With DFT (r2SCAN), we obtain for orthorhombic La₂Zn₂Ge₃ [Cmcm] an ε_1 at 633 nm of 2.5 and an imaginary part of the dielectric constant at a wavelength of 633 nm of 19.
With hybrid DFT (HSE06), we obtain for rhombohedral TiTaCuC [R3m] (in the unit cell of TiTaAuC) a theoretical bandgap energy of 0.00 eV.